Simulation summary

At the DFT-r2SCAN level, Li3N3Np in Pm-3m shows a unit cell volume of 80.29 Å³, a number of atoms in the cell of 7 and a volume per atom of 11.47 Å³.

According to PET-OMat-S (machine-learned potential), Al3BNAs2P in Cm has a unit cell volume (Z = 2) of 270.8 Å³.